At the DFT (r2SCAN) level, W2N [P42/mnm] shows a cell volume of 74.77 Å³, a number of formula units Z of 2 and a volume per atom of 12.46 Å³.

According to Stillinger-Weber (force field), Cd3HgSe4 [R3m] has a cell volume (hexagonal axes, 24 atoms) of 667.2 Å³.

According to r²SCAN+rVV10, ScI$_{2}$Br [Immm] has a cell volume of 281.6 Å³ and a number of formula units Z of 2.

At the r²SCAN+U level, RbFeO2 [Pbca] shows a cell volume (Z = 16) of 1078 Å³.

At the PET-OMat-S (machine-learned potential) level, SnGeC [Imm2] shows a cell volume of 217.1 Å³ and a number of formula units Z of 4.

At the PET-OMAD-S (machine-learned potential) level, Al$_{2}$NP [P$\bar{4}$m2] shows a cell volume (Z = 1) of 59.12 Å³.

According to DFT (r2SCAN), MoCu$_{5}$ [P4/mmm] has a cell volume of 73.02 Å³, a number of atoms in the cell of 6 and a volume per atom of 12.17 Å³.

According to PET-MAD-S 1.6 (machine-learned potential), Na$_{3}$Pb$_{2}$ [Cmmm] has a cell volume of 308.3 Å³ and a number of formula units Z of 2.